Computed values

compound	space group	functional	result
hexagonal Ta2Fe3Rh	P63/mmc	r²SCAN	hull distance 63 meV per atom; cohesive energy Ec 6.05 eV/atom; total DOS at the Fermi energy 0.89 per eV per atom; γ_band 12.54 mJ/(mol K²); calculated density 12.5 g/cm3; formation energy E_f calculated with spin–orbit coupling (SOC) -0.162 eV/atom
monoclinic CaCoN3	C2/m	r²SCAN	isochoric molar heat capacity at 50 K 18.0 J/(mol K); isochoric molar heat capacity at 100 K 43.5 J/(mol K); isochoric molar heat capacity at 200 K 76.0 J/(mol K); isochoric molar heat capacity at 298 K 92.5 J/(mol K); isochoric molar heat capacity at 600 K 111.0 J/(mol K); isochoric molar heat capacity at 1000 K 118.0 J/(mol K)
trigonal Zr10BSb6	P-31m	r²SCAN	hull distance 0.0 meV per atom; cohesive energy Ec 5.47 eV/atom; total DOS at the Fermi energy 0.51 per eV per atom; γ_band 20.4 mJ/(mol K²); calculated density 7.63 g/cm3; formation energy E_f calculated with spin–orbit coupling (SOC) -0.864 eV/atom
tetragonal VNiPt2	I4/mmm	r²SCAN	hull distance 0.0 meV per atom; cohesive energy Ec 5.67 eV/atom; total DOS at the Fermi energy 0.79 per eV per atom; γ_band 7.44 mJ/(mol K²); calculated density 15.37 g/cm3; formation energy E_f calculated with spin–orbit coupling (SOC) -0.489 eV/atom
Mg2HgZnS4	I-42m	r²SCAN	vibrational entropy at 50 K 35.2 J/(mol K); vibrational entropy at 100 K 86.4 J/(mol K); vibrational entropy at 200 K 177.6 J/(mol K); vibrational entropy at 298 K 245.6 J/(mol K); vibrational entropy at 600 K 377.6 J/(mol K); vibrational entropy at 1000 K 477.6 J/(mol K)
trigonal LaY2Te3	P-3m1	r²SCAN+rVV10	hull distance 18 meV per atom; cohesive energy Ec 5.05 eV/atom; total DOS at the Fermi energy 0.58 per eV per atom; γ_band 8.28 mJ/(mol K²); calculated density 6.36 g/cm3; formation energy E_f calculated with spin–orbit coupling (SOC) -1.639 eV/atom
monoclinic Sr2PtAg3	Cm	r²SCAN	hull distance 37 meV per atom; cohesive energy Ec 3.40 eV/atom; total DOS at the Fermi energy 0.32 per eV per atom; γ_band 4.50 mJ/(mol K²); calculated density 7.90 g/cm3; formation energy E_f calculated with spin–orbit coupling (SOC) -0.406 eV/atom
Y3Ni4Ge4	Immm	r²SCAN	hull distance 8 meV per atom; cohesive energy Ec 5.00 eV/atom; total DOS at the Fermi energy 0.62 per eV per atom; γ_band 15.9 mJ/(mol K²); calculated density 6.89 g/cm3